Calculated properties

Within r2SCAN+rVV10, C$_{28}$H$_{20}$Cl$_{6}$N$_{4}$ in P$\bar{1}$ is found to have a number of electrons in occupied 3p states per Cl atom of 5.1 and an occupied Cl 3p band center relative to the valence band maximum of -3.72 eV.
Within rev-vdW-DF2, RuO4 in C2/c (at 6 GPa) is found to have a lowest zone-centre optic mode frequency (negative when imaginary) of 79.73 cm-1.
Within r2SCAN, InRhMg$_{2}$Ba in P4/mmm is found to have a reflectance at 450 nm of 47 %, a reflectance at 550 nm of 44 %, a reflectance at 633 nm of 39 % and a reflectance at 650 nm of 38 %.
WK$_{2}$OCl$_{5}$ in I4mm was studied in r2SCAN+U+rVV10, where its energy above the hull (EAH) equals 0.0 meV/atom and its volumetric mass density equals 3.39 g cm⁻³.
Within r2SCAN, L12-ordered Ni$_{3}$Co is found to have a modulus of rigidity of 92 GPa and a Young's modulus E of 241 GPa.
DySrBaSbO$_{6}$ in F$\bar{4}$3m was studied in r2SCAN, where its volumetric mass density equals 6.83 g cm⁻³ and its energy above the lowest-energy combination of other phases equals 28 meV/atom.
Within r2SCAN, AlRbSiO$_{4}$ in P6$_{3}$ is found to have an average volume of rubidium atoms by Bader partitioning of 25.1 Å³, an average volume of aluminum atoms by Bader partitioning of 3.5 Å³, an average volume of silicon atoms by Bader partitioning of 2.7 Å³ and an average volume of oxygen atoms by Bader partitioning of 18.1 Å³.
Within r2SCAN, TaYYb$_{2}$O$_{7}$ in Cmcm is found to have a number of electrons in occupied 5d states per Ta atom of 2.3, an occupied Ta 5d band center relative to the valence band maximum of -4.65 eV, a number of electrons in occupied 2p states per O atom of 4.9 and an occupied O 2p band center relative to the valence band maximum of -2.80 eV.